crystal & symmetry & functional & result \\
\hline
Zr3Ir4Ge4 & Immm & r2SCAN & conventional cell volume 368.2 Å³; number of atoms in the cell 22; volume per atom 16.74 Å³ \\
Ag$_2$TiCl$_6$ & #148 & rev-vdW-DF2 & volume of the unit cell (hexagonal axes, Z = 3) 610.3 Å³; volume per atom 22.60 Å³ \\